First-principles data

MACE-MPA-0 (machine-learned potential) predicts that the La-Y-Ag compound LaY4Ag [P4/mmm] has a unit-cell volume (Z = 1) of 184.3 Å³.
r2SCAN predicts that Sc3HfSn8 [C222] has a unit-cell volume of 555.4 Å³ and a number of formula units Z of 2.
WC gives AlB2-type VB2 [P6/mmm] a unit-cell volume of 23.21 Å³ and a number of atoms in the cell of 3.
r²SCAN+rVV10 predicts that the bismuth scandium telluride BiSc3Te6 [R3m] has a unit-cell volume (hexagonal axes) of 938.1 Å³ and a number of atoms in the cell of 30.
PBEsol predicts that the Nb-Rh-Co compound NbRhCo2 [P4/mmm] has a unit-cell volume of 49.85 Å³ and a number of formula units Z of 1.
PBEsol predicts that Zn2SnSiP4 [I-4] has a unit-cell volume of 326.9 Å³, a number of atoms in the cell of 16 and a volume per atom of 20.43 Å³.
r2SCAN predicts that the radium niobium oxide Ra3Nb4O13 [C2/c] has a unit-cell volume of 1615 Å³, a number of formula units Z of 4 and a volume per atom of 20.19 Å³.
PBEsol predicts that the indium gallium aluminum antimonide InGa2AlSb4 [C2] has a unit-cell volume of 482.3 Å³ and a number of formula units Z of 2.